Calculated properties

## MgAl3GeN5 (No. 31)
r2SCAN results
magnetic moment per formula unit: 0.00 μB

## RbLiPr2H6 (P4/nmm)
PBE results
remark: 4f moments left out
magnetic moment per formula unit: 0.00 μB

## MgFePt2 (P4/mmm)
revTPSS results
remark: other calculations of this phase find no net moment
magnetic moment per formula unit: 3.57 μB

## MnFe6Co (Amm2)
PBEsol results
remark: another spin order may be lower
magnetic moment per formula unit: 16.02 μB

## Sr15Ni16TaO48 (No. 1)
r2SCAN+U results
remark: the magnetic order is undecided
magnetic moment per formula unit: 1.00 μB

## NaAlGe (No. 166)
r2SCAN results
magnetic moment per formula unit: 0.00 μB

## Sc2O (C2/c)
PBEsol results
magnetic moment per formula unit: 0.00 μB

## Ac2Al9 (No. 63)
r2SCAN results
magnetic moment per formula unit: 0.00 μB

## W3NiGa2C (No. 227)
r2SCAN results
magnetic moment per formula unit: 0.00 μB

## Si16TeS31 (No. 5)
B3LYP results
magnetic moment per formula unit: 0.00 μB

## pyrochlore Lu2V2O7
BLYP results
magnetic moment per formula unit: 2.00 μB

## Bi2S2BrCl (No. 156)
r2SCAN+D4 results
magnetic moment per formula unit: 0.00 μB

## InSb3S6 (Cmc21)
HSE06+D3 results
magnetic moment per formula unit: 0.00 μB

## K3Cr2Br9 (No. 176)
r2SCAN+U+rVV10 results
magnetic moment per formula unit: 0.00 μB

## ZrNbGaC (No. 187)
r2SCAN results
magnetic moment per formula unit: 0.00 μB

## CdZn2S3 (No. 9)
r2SCAN+rVV10 results
magnetic moment per formula unit: 0.00 μB